Computed values

ZrCoPt2 (I4/mmm), (100) surface, 7.8 Å film
functional: r2SCAN
avg. NN distance r$_{NN}$: 2.722 Å
vertical distance between the film's topmost and bottommost nuclei: 6.146 Å
shortest interatomic distance: 2.689 Å

LaSr$_{2}$Zn (P4mm)
functional: r2SCAN
optical reflectivity R at 450 nm: 52 %
optical reflectivity R at 550 nm: 59 %
optical reflectivity R at 633 nm: 61 %
optical reflectivity R at 650 nm: 62 %

LaInO3 (P63/mmc)
functional: r2SCAN
lowest optical-branch frequency at the BZ center (negative for an imaginary mode): 70.87 1/cm

AlBa$_{2}$Si$_{2}$Sr (Ibam)
functional: r2SCAN
minimum Al–Si interatomic distance: 2.61 Å
minimum Sr–Si interatomic distance: 3.18 Å
minimum Ba–Si interatomic distance: 3.27 Å

C9H10Cl2N2 (P-1)
functional: r2SCAN+rVV10
E(VB) − E(VB−1): 0.23 eV

HfRu$_{5}$Ti$_{4}$ (P4/mmm)
functional: r2SCAN
free-carrier plasma frequency: 4.25 eV
Fermi velocity v$_{F}$ (rms): 6.85 ×10⁵ m/s
ρ$_{0λ}$ product: 19.3 ×10⁻¹⁶ Ω m²
minimum plasma energy ħω_p: 3.98 eV
max. plasma freq.: 4.38 eV
ρλ along the most favorable axis: 18.4 ×10⁻¹⁶ Ω m²

S$_{3}$Sn$_{2}$Te (C2/m), F on the S site, 8j position, fractional coordinates 0.22, 0.25, 0.67, at the defect's most favourable allowed chemical potentials
functional: r2SCAN+rVV10 with HSE06 band edges
remark: further charges may be stable
formation energy (E$_{F}$ = E$_{g}$/2): 0.05 eV

hexagonal tungsten carbide (P$\bar{6}$m2)
functional: OFR2
bulk modulus B$_{0}$: 398 GPa
experiment: bulk modulus 421 GPa

stannite copper zinc germanium selenide(110) slab, ZnGeSe$_{2}$-terminated, with Cu$_{2}$Se$_{2}$ beneath
functional: r2SCAN
E$_{vac}$ − E$_{F}$: 5.42 eV

LaPtZn2Ge (Imm2)
functional: r2SCAN
size of the Ge NMR quadrupolar coupling C$_{Q}$: 28.1 MHz
Ge NQR frequency ν$_{NQR}$ (highest line): 4.66 MHz

Fe$_{3}$Ni$_{3}$Pd$_{2}$ (Pmmm)
functional: r2SCAN
C$_{44}$: 112 GPa
C$_{55}$: 115 GPa
C$_{66}$: 113 GPa

AuCuIn$_{2}$Sn$_{4}$ (P3m1)
functional: r2SCAN
cell length a: 4.377 Å
unit-cell parameter c: 11.93 Å
volumetric mass density: 8.099 g/cm^3
avg. NN distance r$_{NN}$: 2.819 Å

CoNi$_{2}$Sb (P4/mmm)
functional: r2SCAN with spin–orbit coupling
spin contribution to the magnetization: 0.45 T

Ir$_{2}$RhY$_{3}$ (Cmmm)
functional: r2SCAN
Y 4d orbital occupancy per atom: 2.1
occupied Y 4d band center relative to the Fermi level: -2.77 eV
Rh 4d orbital occupancy per atom: 8.4
occupied Rh 4d band center relative to the Fermi level: -2.40 eV
Ir 5d orbital occupancy per atom: 8.1
occupied Ir 5d band center relative to the Fermi level: -2.59 eV

NbV$_{2}$W$_{2}$ (R$\bar{3}$m)
functional: r2SCAN
size of the V NMR quadrupolar coupling C$_{Q}$: 1.04 MHz
V NQR frequency ν$_{NQR}$ (highest line): 0.222 MHz
EFG tensor eigenvalue V$_{zz}$ for W: -7.21 ×10²¹ V/m²
tungsten electric field gradient (EFG) asymmetry parameter: 0.00

GaAs (gallium arsenide) (P6$_{3}$/mmc)
functional: HSE06
remark: doubtful: it includes the strain energy of another functional's geometry
energy difference ΔE with respect to the zincblende phase: 454.6 meV/atom

BaPaS$_{6}$Ta (P$\bar{3}$1c)
functional: r2SCAN+rVV10
Ba 5p orbital occupancy per atom: 6.0
occupied Ba 5p band center relative to the valence band maximum: -12.09 eV
Pa 6d orbital occupancy per atom: 2.7
Pa 5f orbital occupancy per atom: 1.7
occupied Pa 5f band center relative to the valence band maximum: -0.98 eV
Ta 5d orbital occupancy per atom: 3.4

Fe$_{31}$Si$_{12}$ (P321)
functional: r2SCAN
Fe 3d orbital occupancy per atom: 6.8
occupied Fe 3d band center relative to the Fermi level: -2.77 eV
Si 3p orbital occupancy per atom: 3.3
occupied Si 3p band center relative to the Fermi level: -4.57 eV

CaMg3Cu3 (P63/m), (0001) surface, 8.4 Å film
functional: r2SCAN
E$_{vac}$ − E$_{F}$: 3.49 eV

Pd$_{3}$Se$_{4}$Sr (Pm$\bar{3}$n)
functional: HSE06
computed band-gap energy: 0.00 eV

Cs$_{3}$Cu$_{2}$F$_{9}$Hg (P$\bar{3}$m1)
functional: HSE06
max. abs. magnetic moment per Cu atom (within atomic spheres): 0.86 Bohr magnetons

AuZn$_{5}$ (P$\bar{6}$2m), under 5 GPa pressure
functional: LDA
average volume per atom: 13.4 Å³ per atom

Ni$_{3}$PdY$_{4}$ (Pm)
functional: r2SCAN
L* (CIELAB colour): 80
CIELAB red-green coordinate a*: 1
CIELAB b*: 2
chroma C*: 2

BiLuO$_{3}$ (Pnma)
functional: r2SCAN shifted to the HSE06 gap with spin–orbit coupling
photon energy hν at the 1 per micron onset of direct absorption: 3.76 eV
computed excess of the optical onset over the energy gap: 0.25 eV
photon energy hν at the 10 per micron onset of direct absorption: 3.89 eV
direct-transition absorption coefficient α(589 nm): 0.00 per μm
photovoltaic efficiency limit of a 0.5 μm film from direct optical transitions: 0.5 %